Calculated properties

PdTe4 (C2, monoclinic); r2SCAN+rVV10; unit cell volume (160 atoms) 4379 Å³
Ca3Au2Bi2 (Cmmm, orthorhombic); r2SCAN+rVV10; cell volume V (14 atoms) 369.0 Å³; volume per atom 26.36 Å³